With HSE06, we obtain for InGaB2P4 (Amm2) a unit cell volume of 267.6 Å³ and a number of formula units Z of 2. With r²SCAN+U, we obtain for Cs3CoO3(O2) (C2/m) a unit cell volume (36 atoms) of 808.2 Å³ and a volume per atom of 22.45 Å³. Calculations on HfTi2N4 (R-3m) with r²SCAN yield a unit cell volume (hexagonal axes) of 248.2 Å³, a number of formula units Z of 3 and a volume per atom of 11.82 Å³. With PET-MAD-S 1.6 (machine-learned potential), we obtain for In3Al3P5Sb (P3m1) a unit cell volume of 291.4 Å³, a number of atoms in the cell of 12 and a volume per atom of 24.28 Å³. With PBE+D3(BJ), we obtain for simple cubic Sn a unit cell volume (1 atom) of 28.23 Å³. With HSE06, we obtain for LiAg2MoO3F3 (R3) a unit cell volume (hexagonal axes) of 406.7 Å³ and a number of formula units Z of 3. With GGA-PBEsol, we obtain for Pt (Cmcm) a unit cell volume of 60.52 Å³, a number of atoms in the cell of 4 and a volume per atom of 15.13 Å³. Calculations on Al2V2O(BO3)3 (P321) with GGA-PBE yield a unit cell volume (Z = 1) of 190.7 Å³ and a volume per atom of 11.22 Å³. With r²SCAN+rVV10, we obtain for RaPtH3 (I4/mmm) a unit cell volume of 288.8 Å³, a number of formula units Z of 4 and a volume per atom of 14.44 Å³. Calculations on LaLuHgCd (F-43m) with r²SCAN yield a unit cell volume of 435.5 Å³ and a number of atoms in the cell of 16. With GGA-PBE, we obtain for AlAs (remark: doubtful) a unit cell volume of 188.7 Å³ and a number of atoms in the cell of 8. With GGA-PBE, we obtain for Ti2SiGe (Pmmm) a unit cell volume of 61.82 Å³ and a number of formula units Z of 1. With r²SCAN+rVV10, we obtain for TiGeTe (P4/nmm) a unit cell volume (Z = 2) of 115.4 Å³ and a volume per atom of 19.24 Å³. With r²SCAN+rVV10, we obtain for Bi (Pbcm) a unit cell volume (16 atoms) of 534.9 Å³ and a volume per atom of 33.43 Å³. Calculations on ScBiAl2O6 (R3) with LDA yield a unit cell volume (hexagonal axes, Z = 3) of 300.5 Å³. With r²SCAN, we obtain for Ti2B2O (R-3m) a unit cell volume (hexagonal axes, 15 atoms) of 135.4 Å³ and a volume per atom of 9.030 Å³. With r²SCAN, we obtain for Fe3Si (Pm-3n) a unit cell volume of 92.88 Å³ and a number of atoms in the cell of 8. With optB88-vdW, we obtain for Cu2Ge (P-62m) a unit cell volume (Z = 3) of 125.2 Å³. Calculations on NiZn10Si9P20 (I-4) with r²SCAN yield a unit cell volume of 1506 Å³, a number of formula units Z of 2 and a volume per atom of 18.83 Å³. Calculations on fluorcaphite (SrCa4(PO4)3F) with r²SCAN yield a unit cell volume (Z = 2) of 534.7 Å³. Calculations on BaLa7SbAs5S2 (Pmma) with r²SCAN+rVV10 yield a unit cell volume (Z = 2) of 956.5 Å³. Calculations on Sc2AsSe (R-3m) with r²SCAN yield a unit cell volume (hexagonal axes) of 246.1 Å³ and a number of atoms in the cell of 12. Calculations on LiGaF3 (P-1) with r²SCAN yield a unit cell volume (10 atoms) of 125.4 Å³ and a volume per atom of 12.54 Å³. With r²SCAN, we obtain for SrMgP2O7 (P21/c) a unit cell volume (44 atoms) of 561.0 Å³. Calculations on LaAcNiGaO6 (Cm) with r²SCAN+U yield a unit cell volume of 239.0 Å³ and a number of formula units Z of 2. With GGA-PBEsol, we obtain for ZnO2 (Pa-3) a unit cell volume of 116.0 Å³, a number of atoms in the cell of 12 and a volume per atom of 9.668 Å³. Calculations on YTiAg4 (Cmmm) with r²SCAN yield a unit cell volume of 230.1 Å³, a number of atoms in the cell of 12 and a volume per atom of 19.18 Å³. Calculations on NbN (Pm-3m) with SOGGA yield a unit cell volume of 74.49 Å³ and a number of atoms in the cell of 6. Calculations on TiAlO3 (R3c) with MACE-MPA-0 (machine-learned potential) yield a unit cell volume (hexagonal axes) of 288.6 Å³ and a number of atoms in the cell of 30. With MACE-MPA-0 (machine-learned potential), we obtain for CrFeB8 (P2/m) a unit cell volume (10 atoms) of 72.93 Å³. With GGA-PBEsol, we obtain for NaSbTeSe (P2/m) a unit cell volume (Z = 2) of 226.5 Å³ and a volume per atom of 28.31 Å³. With vdW-DF2, we obtain for mcconnellite (CuCrO2) a unit cell volume (hexagonal axes, Z = 3) of 141.7 Å³.